First-principles data

* LiSi2N3 (Cmc21, no. 36): r2SCAN (remark: signs depend on the cell's orientation) electrons' part of the Pockels coefficient (r33) 0.07 pm/V, electrons' part of the Pockels coefficient (r42) -0.14 pm/V, electrons' part of the Pockels coefficient (r23) -0.15 pm/V, electrons' part of the Pockels coefficient (r51) -0.33 pm/V, electrons' part of the Pockels coefficient (r13) -0.33 pm/V
* Ba2Cu2SeSF2 (P4mm, no. 99): r2SCAN (remark: signs depend on the cell's orientation) electrons' part of the Pockels coefficient (r51) -0.04 pm/V, electrons' part of the Pockels coefficient (r13) -0.03 pm/V, electrons' part of the Pockels coefficient (r33) -0.07 pm/V
* ZnAl2Se4 (I-4): r2SCAN (remark: signs depend on the cell's orientation) electrons' part of the Pockels coefficient (r41) -1.84 pm/V, electrons' part of the Pockels coefficient (r63) -1.84 pm/V, electrons' part of the Pockels coefficient (r51) 0.19 pm/V, electrons' part of the Pockels coefficient (r13) 0.19 pm/V
* NbN2F5 (Imm2, no. 44): r2SCAN and r2SCAN+rVV10 (remark: signs depend on the cell's orientation) electrons' part of the Pockels coefficient (r23) 0.29 pm/V, electrons' part of the Pockels coefficient (r13) 0.28 pm/V, electrons' part of the Pockels coefficient (r33) -0.84 pm/V, electrons' part of the Pockels coefficient (r42) 0.30 pm/V, electrons' part of the Pockels coefficient (r51) 0.30 pm/V
* Rb2PbO3 (Cmc21, no. 36): r2SCAN (remark: signs depend on the cell's orientation) electrons' part of the Pockels coefficient (r23) 1.76 pm/V, electrons' part of the Pockels coefficient (r42) 1.47 pm/V, electrons' part of the Pockels coefficient (r51) -0.87 pm/V, electrons' part of the Pockels coefficient (r13) -1.11 pm/V, electrons' part of the Pockels coefficient (r33) -0.78 pm/V
* defect chalcopyrite CdIn2Te4 (I-4, no. 82): r2SCAN and r2SCAN+rVV10 (remark: signs depend on the cell's orientation) electrons' part of the Pockels coefficient (r41) -5.24 pm/V, electrons' part of the Pockels coefficient (r63) -5.26 pm/V, electrons' part of the Pockels coefficient (r51) 0.90 pm/V, electrons' part of the Pockels coefficient (r13) 0.90 pm/V
* Sr2ZnSnS5 (Cmc21, no. 36): r2SCAN (remark: signs depend on the cell's orientation) electrons' part of the Pockels coefficient (r13) 1.04 pm/V, electrons' part of the Pockels coefficient (r23) -0.95 pm/V, electrons' part of the Pockels coefficient (r51) 1.13 pm/V, electrons' part of the Pockels coefficient (r42) -0.95 pm/V, electrons' part of the Pockels coefficient (r33) 1.65 pm/V
* Cu3VSe2S2 (Cmm2, no. 35): r2SCAN (remark: signs depend on the cell's orientation) electrons' part of the Pockels coefficient (r33) 0.63 pm/V, electrons' part of the Pockels coefficient (r23) 0.47 pm/V, electrons' part of the Pockels coefficient (r51) -0.39 pm/V, electrons' part of the Pockels coefficient (r42) 0.47 pm/V, electrons' part of the Pockels coefficient (r13) -0.38 pm/V
* LuScO3 (P63cm): r2SCAN (remark: signs depend on the cell's orientation) electrons' part of the Pockels coefficient (r33) -0.25 pm/V, electrons' part of the Pockels coefficient (r13) 0.12 pm/V, electrons' part of the Pockels coefficient (r51) 0.11 pm/V
* γ-SnF2 (P41212, no. 92): r2SCAN (remark: signs depend on the cell's orientation) electrons' part of the Pockels coefficient (r41) 0.00 pm/V